Calculated properties

crystal & space group & system & method & remark & result \\
\hline
TaNb2Mo3Al2 & C2 & - & SevenNet-l3i5 (machine-learned potential) & without LO-TO splitting & top zone-centre optical mode 329 cm^-1 \\
BeSTe$_{2}$Zn$_{2}$ & #186 & biaxially strained by -3% in the (11$\bar{2}$0) plane & PBEsol & - & lowest zone-center optical phonon frequency (negative if imaginary) 25.39 cm^-1 \\
ilmenite-type magnesium metastannate & - & - & HSE06 & - & weight fraction released as O$_{2}$ in the first step 8.4 % \\
GeSc$_{2}$Te$_{4}$ & #12 & holes & HSE06+SOC & - & Seebeck coefficient at 600 K and a carrier concentration of 1e+18 cm⁻³ 540 μV K⁻¹; Seebeck coefficient at 600 K and a carrier concentration of 1e+19 cm⁻³ 364 μV K⁻¹; Seebeck coefficient at 600 K and a carrier concentration of 1e+20 cm⁻³ 187 μV K⁻¹; Seebeck coefficient at 600 K and a carrier concentration of 1e+21 cm⁻³ 74 μV K⁻¹ \\
intermetallic RhPd$_{2}$Ag & #166 & - & r2SCAN & - & ε$_{2}$ at 3 eV excluding the intraband (Drude) term 12; ε$_{2}$ at 5 eV excluding the intraband (Drude) term 4.7 \\
yttrium tungsten boride (YW$_{3}$B$_{4}$) & #25 & - & r2SCAN & - & reflectivity (450 nm) 50 %; reflectivity (550 nm) 56 %; reflectivity (633 nm) 56 %; reflectivity (650 nm) 55 % \\
Zr2AuGa & P4/mmm & - & r2SCAN & - & magnetic moment on the zirconium atom 0.14 Bohr magnetons \\
Ta4NbW & P4/mmm & - & PBEsol+SOC & - & plasma energy ħω_p 7.1 eV; rms Fermi velocity 0.55 ×10⁶ m/s; N(E$_{F}$) for both spins 1.08 per eV per atom; electron-phonon coupling strength 0.68; transport electron-phonon coupling constant 0.64; median phonon energy weighted by α_tr²F(ω)/ω 15 meV \\